- hexagonal ThIrC6 in #191: r2SCAN+rVV10 barrier to sliding 0.82 meV/Å², barrier to sliding, at the harder gap if there are two 0.82 meV/Å²